Within BLYP, Sn<sub>2</sub>SrTe<sub>3</sub> (P-3m1) is found to have a volume of 37 Å³ per atom.
Within r2SCAN, Au<sub>2</sub>GeLa<sub>2</sub>Pd<sub>4</sub> (I4/mmm) is found to have a states at the Fermi level of 0.39 per eV per atom.
Within r2SCAN, Ag<sub>3</sub>Mg<sub>6</sub>Zn (P2<sub>1</sub>/m) is found to have a mean Bader charge (Mg) of 1.44 e, a mean Bader charge (Ag) of -2.16 e and a mean Bader charge (Zn) of -2.15 e.
B<sub>4</sub>W (P6<sub>3</sub>/mmc) was studied in LDA, where its volume equals 8 Å³ per atom.
Within MACE-MPA-0 (machine-learned potential), HfZr2CrC4 (P-1) (P-1 order) is found to have a volume of 12 Å³ per atom.
a C<sub>14</sub>H<sub>8</sub>N<sub>2</sub>O<sub>6</sub>U(01-2) slab (P-1) (O termination above H, from the bulk band edges) was studied in r²SCAN+rVV10, where its surface electron affinity equals 4.7 eV.
InSc<sub>8</sub> (I4/mmm) was studied in r2SCAN, where its mean Bader charge (In) equals -2.38 e.
ordered Ta<sub>0.5</sub>Nb<sub>0.5</sub>Au (Pmma) was studied in r2SCAN, where its field gradient's asymmetry (Ta) equals 0.93, its quadrupole coupling size (Ta) equals 335 MHz, its highest NQR line (Ta) equals 65.1 MHz and its field gradient Vzz (Nb) equals -1.50 ×10²¹ V/m².
CaH<sub>2</sub> (P4<sub>2</sub>/mnm) was studied in PBEsol, where its calculated band gap equals 2.5 eV.
CaMgPtIn (Amm2) was studied in r2SCAN, where its elastic constant (C11) equals 101 GPa, its elastic constant (C12) equals 62.4 GPa, its elastic constant (C13) equals 40.5 GPa, its elastic constant (C22) equals 92.9 GPa, its elastic constant (C23) equals 44.1 GPa and its elastic constant (C33) equals 90.2 GPa.
BiClMnS<sub>2</sub> (Pnma) was studied in r2SCAN, where its elastic constant (C44) equals 30.9 GPa, its elastic constant (C55) equals 26.0 GPa and its elastic constant (C66) equals 24.2 GPa.
Sr2Ti2O5 (P4/mmm) was studied in r²SCAN+U, where its net moment equals 0.0 μB per atom.